PtAu (space group P63/mmc), (10-10) surface, 9.7 Å film by EAM (force field) (remark: doubtful: this method may have relaxed the cell to another structure than the given one) => surface energy 1.34 J m⁻²
InSc$_{6}$S$_{3}$ (space group P2$_{1}$/m), (10-2) slab, top layer S, then Sc by r²SCAN => surface energy 0.97 J m⁻²
AlAu$_{2}$Zr (space group Fm-3m), (110) slab, 7.0 Å thick film by r2SCAN+SOC => surface energy 1.39 J m⁻²
hollandite-type manganese(IV) oxide, (100) slab by r2SCAN+U => surface energy 1.02 J m⁻²
RbGd2CuS4 (space group Cmcm), (100) surface, ending in RbGd2CuS4 over RbGd2CuS4 by r²SCAN => surface energy 0.79 J m⁻²
Sr2La4Sn3O2 (space group I4/mmm), (101) surface, 14.5 Å film by HISS+SOC (remark: doubtful: it includes the strain energy of another functional's geometry) => surface energy 0.76 J m⁻²
Cd$_{4}$Sb$_{3}$As (space group P2$_{1}$), (001) slab by r2SCAN+rVV10 => surface energy 0.49 J m⁻²
CoCuO$_{2}$ (space group P6$_{3}$/mmc), (21-30) slab, NM calculation by r2SCAN+U+rVV10 => surface energy 1.99 J m⁻²
Sr$_{4}$Hf$_{3}$SiB$_{8}$O$_{24}$ (space group R-3), (0001) slab by r²SCAN => surface energy 0.97 J m⁻²
Rh2O3(II)-type Fe2O3 (space group Pbcn), (100) surface, ending in O over Fe by r2SCAN+U => surface energy 1.16 J m⁻² [experimental value: Fe2O3 (haematite, R-3c): mean surface energy = 1.357 J/m² (surface free energy in vacuo)]
Sn$_{2}$Rh (space group I4/mcm), (110) slab by r²SCAN => surface energy 0.82 J m⁻²
CdSiAsP (space group I2$_{1}$2$_{1}$2$_{1}$), (013) slab by r2SCAN+rVV10 => surface energy 0.90 J m⁻²